Computed values

Hg3 Se1 Te2 in Cm, Cm order; LDA (remark: doubtful: it includes the strain energy of another functional's geometry); energy relative to the Cc order: 4.648 meV/atom